When Sr2Ag2TeSF2 (space group P4mm) is calculated with r2SCAN, the largest longitudinal piezoelectric stress constant is 0.06 C m⁻², the max. longitudinal piezo coefficient d is 0.9 pC/N, the highest shear-mode piezoelectric charge coefficient is 1.6 pC/N, the magnitude of d_h is 0.5 pC/N, the largest longitudinal piezoelectric voltage constant is 7.6 mV m/N and the max. coupling kt² is 0.0 %.